| Compound | Symmetry | Theory | E_above_hull [meV/atom] | Cohesive energy E$_{c}$ [eV per atom] | DOS at the Fermi level [per eV per atom] | γ$_{bare}$ [mJ/(mol K²)] | Theoretical density [g cm⁻³] |
|---|---|---|---|---|---|---|---|
| NbNiB2 | Pnma | DFT (r2SCAN) | 0.0 | 6.54 | 0.23 | 2.20 | 7.52 |